r2SCAN meta-GGA gives Ti7Sn3O20 (space group Cmmm) (remark: has imaginary modes) a most negative vibrational frequency of the lattice of -81 cm⁻¹ and a maximum phonon frequency of 800 cm⁻¹. r2SCAN meta-GGA gives trigonal SrIrV₂O₈ (strontium iridium vanadium oxide) (space group P3̄m1, no. 164) (remark: has imaginary modes) a most negative vibrational frequency of the lattice of -84 cm⁻¹. r²SCAN+U gives monoclinic Sr₂V₃O₈(OH) (space group P2₁/m, no. 11) (remark: has imaginary modes) a most negative vibrational frequency of the lattice of -26 cm⁻¹, a maximum phonon frequency of 3170 cm⁻¹ and a highest LO phonon frequency at Γ of 3170 cm⁻¹. r2SCAN meta-GGA predicts that hexagonal K₄P₂O₇ (space group P6₃/mmc, no. 194) (remark: has imaginary modes) has a most negative vibrational frequency of the lattice of -131 cm⁻¹, a maximum phonon frequency of 1179 cm⁻¹ and a highest LO phonon frequency at Γ of 1179 cm⁻¹.